Computed values

We ran rev-vdW-DF2 on indium chromium bromide (InCrBr₃) (space group P2₁/c) and found that its conventional cell volume is 564.7 Å³ and its number of formula units Z is 4. We ran r²SCAN on scandium ruthenium germanide (ScRuGe) (space group P6̄2m) and found that its volume of the conventional unit cell (Z = 3) is 145.0 Å³ and its volume per atom is 16.11 Å³. We ran PBEsol on Cs₂SrMgI₂Br₄ (space group I4/mmm) and found that its unit-cell volume (Z = 2) is 761.5 Å³ and its volume per atom is 38.08 Å³. We ran MACE-MPA-0 (a learned potential that was trained on PBE), at its own relaxed structure and not DFT's on rutile-type zinc fluoride and found that its cell volume (Z = 2) is 73.68 Å³. We ran revPBE on NbAl2 (space group P6/mmm) and found that its cell volume is 49.48 Å³, its number of formula units Z is 1 and its volume per atom is 16.49 Å³. We ran r2SCAN+D3(BJ) on the Au-Al compound Au₂Al (space group Cmc2₁) and found that its cell volume is 202.4 Å³ and its number of formula units Z is 4. We ran r²SCAN on Cu2HgGeS4 (space group Ama2) and found that its volume of the conventional unit cell (32 atoms) is 649.7 Å³. We ran BEEF-vdW on the Ti-Nb-Ni compound Ti₅NbNi₆ (space group Immm) and found that its unit cell volume (Z = 2) is 330.3 Å³. We ran r²SCAN on the Ti-Ga-Sn compound Ti₁₅Ga₅Sn₄ (space group Cmcm) and found that its unit-cell volume is 1688 Å³ and its number of formula units Z is 4. When Sr2Pt6Zn3 (space group R-3c) is calculated with r²SCAN, the unit-cell volume (hexagonal axes) is 1228 Å³ and the number of atoms in the cell is 66. When ZrCuZn (space group P4122) is calculated with r²SCAN, the volume of the conventional unit cell (12 atoms) is 190.6 Å³. We ran PBEsol on Nb₂O₅ (niobium pentoxide) (space group Pnma) and found that its unit cell volume (28 atoms) is 388.8 Å³ and its volume per atom is 13.89 Å³. When BeCdZnSe3 (space group P3m1) is calculated with PET-OMAD-S+D3(BJ) (machine-learned potential), the unit cell volume is 129.5 Å³ and the number of formula units Z is 1. When the Rh-Ag-Sn compound Rh₂AgSn₂ (space group P4/mbm) is calculated with r²SCAN, the conventional cell volume is 176.4 Å³, the number of formula units Z is 2 and the volume per atom is 17.64 Å³. We ran PBE on zero-dimensional perovskite tetracesium lead hexabromide (space group R3̄c) and found that its volume of the unit cell (hexagonal axes) is 3011 Å³ and its number of atoms in the cell is 66. We ran PBEsol on cadmium mercury sulfide (Cd₅HgS₆) (space group P3m1) and found that its cell volume V (12 atoms) is 299.2 Å³. When the Ti-Nb compound Ti₂Nb (space group I4/mmm) is calculated with PBE, the unit cell volume (6 atoms) is 104.9 Å³. When zinc iron selenide (ZnFe₂Se₄) (space group Fd3̄m) is calculated with PBE (remark: not the ground state), the unit cell volume (56 atoms) is 1073 Å³ and the volume per atom is 19.16 Å³. When Ge₃SiO₈ (space group Cmmm) is calculated with MACE-MPA-0 (machine-learned potential), the unit cell volume is 222.6 Å³, the number of formula units Z is 2 and the volume per atom is 9.273 Å³. When La2MgAg2 (space group P4/mbm) is calculated with r²SCAN, the volume of the unit cell (10 atoms) is 278.2 Å³ and the volume per atom is 27.82 Å³. We ran r²SCAN on hafnium platinum antimonide (Hf₃Pt₄Sb₄) (space group I4̄2m) and found that its cell volume V is 504.5 Å³ and its number of atoms in the cell is 22. When the Y-Ni compound YNi (space group Pm3̄m) is calculated with PET-OMat-S (machine-learned potential), the unit cell volume (Z = 1) is 38.53 Å³ and the volume per atom is 19.26 Å³. We ran rev-vdW-DF2 on tungsten molybdenum sulfide (WMo₃S₈) (space group Pmm2) and found that its cell volume V is 214.6 Å³ and its number of formula units Z is 1. We ran PBEsol on PtPdV₆Si₂Ge₂ (space group Pm) and found that its conventional cell volume (Z = 1) is 161.8 Å³ and its volume per atom is 13.48 Å³.